crystal; symmetry; theory; net moment per formula unit [μB]
LuIn3O6; R-3; r2SCAN; 0.00